Calculated properties

Crystal	Space group	Functional	Result
molybdenum monoarsenide	I4₁md	LDA	unit cell volume (8 atoms) 124.7 Å³; volume per atom 15.59 Å³
potassium aurate	Cmcm	r²SCAN	cell volume V (16 atoms) 305.0 Å³; volume per atom 19.06 Å³